Simulation summary

| Formula | Symmetry | Theory | C_abs/V of a small sphere in water (400–700 nm) [μm²/μm³] | C_abs/V of a small sphere in water (700–1350 nm) [μm²/μm³] |
|---|---|---|---|---|
| BaPdCu2Ga4 | R-3m | r2SCAN meta-GGA | 21 | 4.8 |
| Ti8Ga4CN3 | P-3m1, No. 164 | r2SCAN meta-GGA | 14 | 5.2 |
| LaAu2Al | Pnma, No. 62 | r2SCAN meta-GGA | 20 | 4.4 |
| TiRhSn | P63/mmc | r2SCAN meta-GGA | 15 | 5.0 |